Simulation summary

With r2SCAN and r2SCAN+rVV10, we obtain for ordered Mg0.5Zn0.5Se (space group #160) a refractive index for light polarized perpendicular to the c axis of 2.308 and a refractive index nc (E ∥ c) of 2.265.